First-principles data

At the r²SCAN+rVV10 level, the cesium yttrium neptunium telluride Cs4Y3NpTe8 (No. 166) shows a net magnetic moment of 0.2 μB per atom.
At the r²SCAN+rVV10 level, CuV2Te4 (C2/m) (remark: the magnetic order is undecided) shows a net magnetic moment of 0.5 μB per atom.
According to HSE06, CoRh (Pnma) has a net magnetic moment of 1.7 μB per atom.
According to r²SCAN+rVV10, Sr2AlSbO6 (I4/m) has a net magnetic moment of 0.0 μB per atom.
At the r2SCAN level, Ca2MnGaS5 (Cmc21) shows a net magnetic moment of 0.0 μB per atom.
According to r²SCAN+rVV10, KCeSiS4 (P21/m) has a net magnetic moment of 0.1 μB per atom.
According to r²SCAN+U, the lithium uranium fluoride Li4UF8 (No. 62) has a net magnetic moment of 0.2 μB per atom.
At the WC level, the titanium niobium cobalt silicide TiNbCoSi2 (No. 119) shows a net magnetic moment of 0.4 μB per atom.